First-principles data

* hexagonal Tb3Ni13B2 [P6/mmm]: r2SCAN+rVV10 cell volume 222.8 Å³, number of formula units Z 1
* Ga4NP2Bi [R3m]: SevenNet-l3i5 (machine-learned potential) (remark: doubtful: it relaxed to a cell whose proportions differ from the given one's by over 8%) unit-cell volume (hexagonal axes) 497.1 Å³, number of formula units Z 3
* monoclinic MgZnHg4Se6 [Cm]: PET-OMat-S+D3(BJ) (machine-learned potential) volume of the conventional unit cell 662.4 Å³, number of atoms in the cell 24
* tetragonal SrAgGe3 [I4mm]: MACE-MPA-0 (machine-learned potential) cell volume (10 atoms) 227.6 Å³, volume per atom 22.76 Å³
* HgTiO3 [C2/m]: DFT-r2SCAN unit cell volume (Z = 4) 276.8 Å³, volume per atom 13.84 Å³
* orthorhombic SrCdGa4O8 [Imm2]: DFT-r2SCAN unit cell volume (Z = 2) 371.3 Å³, volume per atom 13.26 Å³
* Pb5SnS5Se [P3m1]: MACE-MPA-0 (machine-learned potential) cell volume V (12 atoms) 328.2 Å³
* tetragonal MgSnO2 [I4mm]: rVV10 cell volume 140.7 Å³, number of atoms in the cell 8
* orthorhombic Ho3Co2Ga6 [Pmmn]: DFT-PBE cell volume 396.9 Å³, number of formula units Z 2, volume per atom 18.04 Å³
* orthorhombic sodium hexafluoroyttrate (Na3YF6) [Pna2_1]: DFT-r2SCAN unit cell volume (Z = 4) 503.2 Å³
* hexagonal LiAg2CuSe2 [P-6m2]: PET-OMAD-S (machine-learned potential) volume of the unit cell (6 atoms) 98.68 Å³
* tetragonal MgSn5O6 [P4mm]: PET-MAD-S 1.6+D3(BJ) (machine-learned potential) unit cell volume 212.0 Å³, number of atoms in the cell 12, volume per atom 17.67 Å³
* hexagonal ScNiGa [P-62m]: PET-OMat-S (machine-learned potential) volume of the conventional unit cell (9 atoms) 140.7 Å³
* rhombohedral Ca4(SeO3)Se3 [R3m]: optB86b-vdW cell volume V (hexagonal axes, Z = 3) 668.6 Å³, volume per atom 20.26 Å³
* rhombohedral SnSi5 [R32]: PET-OMat-S (machine-learned potential) unit-cell volume (hexagonal axes) 808.9 Å³, number of formula units Z 6
* hexagonal rubidium cobalt trichloride (RbCoCl3) [P6_3/mmc]: r2SCAN+U+rVV10 unit cell volume (Z = 2) 246.8 Å³, volume per atom 24.68 Å³